crystal & symmetry & case & theory & remark & ΔE relative to the Cm configuration [meV per atom] \\
\hline
NbO$_{6}$PbTa & No. 2 & ordering with P$\bar{1}$ symmetry, 33% of pairs unlike & PBEsol & doubtful: it relaxed to a cell whose proportions differ from the given one's by over 8% & -0.172 \\